Compound  Space group  Case  Functional  Remark  Result  experimental value
Sc3AsTe3  P21/m  -  r2SCAN+rVV10  -  root-mean-square displacement of Sc along one axis at 0 K 0.048 Å; root-mean-square displacement of As along one axis at 0 K 0.040 Å; root-mean-square displacement of Te along one axis at 0 K 0.039 Å  -
K$_{2}$LaPuS$_{4}$  P2/m, monoclinic  -  r2SCAN+rVV10  -  hole effective mass along b 1.8 mₑ; hole effective mass m$_{h}$* at 2° from [100] 6.5 mₑ; effective mass of holes at 2° to the ab-plane normal 38 mₑ  -
B32 LiAl  -  -  HSE12  -  calculated E$_{g}$ 0.00 eV  band gap = 0 eV (NaTl type, metallic, no gap)
C$_{18}$H$_{12}$ClCu$_{2}$N$_{4}$O$_{2}$  Ama2, orthorhombic  -  r2SCAN+rVV10  -  density of states effective mass for electrons 18 mₑ; N$_{C}$ (300 K) 1.9e+21 cm^-3; separation between the lowest conduction band and the next one of the same spin 0.00 eV; separation between E$_{c}$↑ and E$_{c}$↓ 0.40 eV; effective mass of a hole (m*$_{h}$) 12 mₑ; valence-band density-of-states effective mass 5.0 mₑ  -
Ra$_{2}$TcF$_{8}$  C2/m, monoclinic  -  r2SCAN  -  average volume per atom 19.4 A^3/atom  -
LaRh4O8  R-3m  -  r2SCAN  -  density of electronic states at ε$_{F}$ 0.12 per eV per atom  -
NbRuRhZn  F-43m  -  r2SCAN  -  ⟨q$_{Bader}$⟩(Nb) 1.39 e; ⟨q$_{Bader}$⟩(Ru) -0.76 e; ⟨q$_{Bader}$⟩(Rh) -0.89 e; ⟨q$_{Bader}$⟩(Zn) 0.26 e  -
(001)-oriented YCo$_{2}$Al$_{10}$ surface  Cmcm, orthorhombic  YAl$_{4}$-terminated, with Al beneath and, on the other side, Al-terminated, with Al and Co$_{2}$Al$_{2}$ beneath  r2SCAN  -  averaged surface energy E$_{surf}$ 1.13 J/m2; mean direction-averaged surface stress (tensile positive) 2.2 N/m  -
NbSe$_{2}$/single-layer α-In$_{2}$Se$_{3}$ (tetrahedral In down)  -  -  r2SCAN+rVV10 with HSE06 band edges  this method failed a lab check: a barrier's change between two contacts, against spectra  electron Schottky barrier 1.312 eV; hole Schottky barrier 0.226 eV  -
BaPt$_{3}$In$_{4}$  R$\bar{3}$m, rhombohedral  -  r2SCAN  -  ρλ figure of merit along the worst transport axis 46.7 ×10⁻¹⁶ Ω m²  -
film of hexagonal AlB$_{2}$(0001) on tetragonal Zr$_{3}$GeO$_{8}$(001)  -  -  r2SCAN+rVV10  -  shortest interatomic distance across the interface 1.76 Å; interfacial dipole 0.329 eV  -
LaHfNi$_{4}$Al$_{2}$  P$\bar{6}$m2, hexagonal  -  r2SCAN  -  density of electronic states at ε$_{F}$ 0.73 per eV per atom  -
kesterite Ag$_{2}$ZnSnS$_{4}$  -  antisite Sn on the Zn sublattice (SnZn)  HSE06  further charges may be stable  (+/2+) level relative to the valence band maximum 0.99 eV; (+/2+) level's depth below the conduction band minimum 0.64 eV; (0/+) level relative to the valence band maximum 1.06 eV; (0/+) level's depth below the conduction band minimum 0.58 eV  -
Mg$_{4}$Zn$_{4}$Se$_{3}$S$_{5}$  P1, triclinic  -  HSE06  -  conduction-band effective mass 0.21 mₑ  -
Mg$_{2}$Ga$_{2}$Se$_{5}$  P$\bar{3}$m1, trigonal  p-type carriers  r2SCAN with spin–orbit coupling  The undoped crystal's own electrons and holes change the coefficient by 10 μV/K or more up to 10¹⁸ per cm³ at 900 K, and the second set's often at heavier doping and lower temperature too. Those values hang on the gap, and on giving electrons and holes the same relaxation time. r2SCAN usually makes a gap too narrow. HSE06 gives these bands a gap of 1.24 eV  S (600 K, doping 1e+18 cm⁻³) 588 μV K⁻¹; S (600 K, doping 1e+19 cm⁻³) 393 μV K⁻¹; S (600 K, doping 1e+20 cm⁻³) 216 μV K⁻¹; S (600 K, doping 1e+21 cm⁻³) 109 μV K⁻¹  -
Bi$_{2}$MnInO$_{6}$  P1, triclinic  -  r2SCAN+U and HSE06  signs depend on the cell's orientation  e$_{11}$ 0.03 C m⁻²; e$_{12}$ -2.71 C m⁻²; e$_{13}$ -1.11 C m⁻²; e$_{14}$ 0.03 C m⁻²; e$_{15}$ -0.38 C m⁻²; e$_{16}$ 1.55 C m⁻²  -